First-principles data

MoBaF5 [#15] was studied in r2SCAN+U, where its energy above the convex hull equals 45 meV atom⁻¹ and its density ρ equals 3.98 g/cm³.
Within r2SCAN+rVV10, MgYbRb2Sb2 [#115] is found to have a mean Bader charge on rubidium atoms of 0.72 e, a mean Bader charge on ytterbium atoms of 1.28 e, a mean Bader charge on magnesium atoms of 1.46 e and a mean Bader charge on antimony atoms of -2.09 e.